Measured properties

Researchers measured Rh2Sr (C15, Fd-3m, Z = 8) and found that its unit cell volume is 457.6 Å³.